Calculated properties

formula, space group, functional, remark, result
CdCu2GeSSe3, "Cm, #8", r2SCAN, signs depend on the cell's orientation, d31 coefficient -0.7 pC/N; d32 coefficient 1.1 pC/N; d33 coefficient 0.5 pC/N; d35 coefficient -0.1 pC/N
CdBe4Te5, I-4m2, r²SCAN+rVV10 and r²SCAN, signs depend on the cell's orientation, d15 coefficient 1.7 pC/N; d31 coefficient 1.5 pC/N
Bi10Mo3O24, "C2, #5", r2SCAN, signs depend on the cell's orientation, d14 coefficient -8.6 pC/N; d16 coefficient 2.3 pC/N; d21 coefficient -1.0 pC/N; d22 coefficient -3.9 pC/N; d23 coefficient 1.3 pC/N; d25 coefficient 5.3 pC/N
AlO6ScV2, "P1, #1", r²SCAN+U and HSE06, signs depend on the cell's orientation, d11 coefficient 2.2 pC/N; d12 coefficient -1.9 pC/N; d13 coefficient -0.6 pC/N; d14 coefficient 4.2 pC/N; d15 coefficient 5.0 pC/N; d16 coefficient -3.4 pC/N
Zn3BeTe4, I-42m, r²SCAN+rVV10 and r²SCAN, signs depend on the cell's orientation, d14 coefficient 1.9 pC/N; d36 coefficient 2.2 pC/N
InSbSe, "Pm, #6", r²SCAN+rVV10 and r²SCAN, signs depend on the cell's orientation, d11 coefficient 0.7 pC/N; d12 coefficient -0.5 pC/N; d13 coefficient -1.0 pC/N; d15 coefficient -8.3 pC/N; d24 coefficient -8.9 pC/N; d26 coefficient -1.4 pC/N
MoO6TeZn, "P2_12_12, #18", r²SCAN+rVV10 and r²SCAN, signs depend on the cell's orientation, d14 coefficient 0.1 pC/N; d25 coefficient -5.6 pC/N; d36 coefficient -1.0 pC/N
CaAgSb, P63mc, r²SCAN+rVV10 and r²SCAN, signs depend on the cell's orientation, d15 coefficient -3.3 pC/N; d31 coefficient -3.2 pC/N; d33 coefficient 11.4 pC/N
BaCoO6Te, "C2, #5", r²SCAN+U and HSE06, signs depend on the cell's orientation, d34 coefficient 0.8 pC/N; d36 coefficient 0.7 pC/N
BaF8Sc2, "C2, #5", r2SCAN, signs depend on the cell's orientation, d34 coefficient -11.2 pC/N; d36 coefficient -14.6 pC/N
AsAuGe, "C2, #5", r2SCAN, signs depend on the cell's orientation, d14 coefficient -0.4 pC/N; d16 coefficient 4.8 pC/N; d21 coefficient -0.5 pC/N; d22 coefficient 0.9 pC/N; d23 coefficient -1.0 pC/N; d25 coefficient -3.4 pC/N
CaLaMgNbO6, "Cm, #8", r2SCAN, signs depend on the cell's orientation, d11 coefficient 0.7 pC/N; d12 coefficient -0.3 pC/N; d13 coefficient -1.2 pC/N; d15 coefficient -2.6 pC/N; d24 coefficient 17.8 pC/N; d26 coefficient 8.2 pC/N